Computed values

At the MACE-MPA-0 (machine-learned potential) level, In₂GaN₃ (space group Immm, No. 71) (remark: without LO-TO splitting) shows a maximum zone-center phonon frequency (no LO-TO splitting) of 503 cm-1.
At the DFT-PBE level, Cs2TeOF4 (space group Cmcm) shows a theoretical density of 4.17 g/cm³, a formation energy with respect to competing phases of -61 meV atom⁻¹ and a cohesive energy of the solid of 3.75 eV atom⁻¹.
According to RPBE, Si₂(CN₂)N₂ (space group Aea2, No. 41) (compare: mixture) has a volume V from the Hammer–Hansen–Nørskov functional (RPBE) of 13.79 Å^3/atom and an E_form (GGA-RPBE) of -0.510 eV atom⁻¹.
According to r²SCAN+rVV10, Cs₄Bi₅Se₁₀ (space group C2/m, No. 12) has an average volume per atom of 35 Å^3/atom.
According to DFT-PBEsol, ZnSiO₃ (space group R-3c, No. 167) has a total (electronic + ionic) dielectric constant of 29.
According to G0W0 from r²SCAN, KLi₂P (space group Fm-3m, No. 225) has a calculated minimum direct gap minus fundamental gap from G0W0, excluding exciton binding of 0.12 eV.
According to r²SCAN+rVV10, B₄N₃Sb (space group Amm2, No. 38) has an average volume per atom of 15 Å^3/atom.
At the r²SCAN+rVV10 level, ZrSnO₃ (space group R-3, No. 148) shows a heat of formation of -2.7 eV atom⁻¹.
At the DFT-PBEsol level, γ-TiAl (space group P4/mmm, No. 123) (at 2 GPa) shows a second-order elastic constant C13 of 99.13 GPa, a second-order elastic constant C33 of 182.7 GPa, a second-order elastic constant C44 of 126.1 GPa, a νH of 0.260, a polycrystalline P-wave velocity of 7.507 km s⁻¹ and a polycrystalline shear wave velocity of 4.273 km s⁻¹. In the lab, TiAl (γ, P4/mmm) at ambient pressure shows a Poisson's ratio of 0.238.
At the PBE+U level, Mn2TeSe2O8 (space group C2/c) shows a heat of formation of -1.6 eV atom⁻¹.
At the r²SCAN+rVV10 level, NaLiZnTe₂ (space group I-4m2, No. 119) shows a min. optical phonon freq. of 39 cm-1, a highest zone-centre vibrational frequency including the LO shift of 356 cm-1 and a frequency of Na vibrating in phase with its periodic images of 71 cm-1.
At the DFT-r2SCAN level, MgBeO₂ (space group Pna2₁, No. 33) shows a theoretical density of 3.00 g/cm³, a formation energy with respect to competing phases of 103 meV atom⁻¹ and a cohesive energy of the solid of 5.67 eV atom⁻¹.
At the DFT-r2SCAN level, RuPtAgAl (space group F-43m, No. 216) shows a lowest optical phonon frequency at Γ (imaginary shown as negative) of 139.4 cm-1, a λep of 0.432 and a conduction-electron mean free path at 300 K of 4.437 nm.
At the r²SCAN+rVV10 level, YP₁₂I₃ (space group P-1, No. 2) shows an average volume per atom of 27 Å^3/atom.
According to r²SCAN+rVV10, K₂GeBr₆ (space group Fm-3m, No. 225) has an elastic shear modulus of 9 GPa and a Young's modulus (Y) of 24 GPa.
At the DFT-r2SCAN level, Mn₂GeO₆ (space group P4₂/mnm, No. 136) shows a calculated bandgap of 1.1 eV.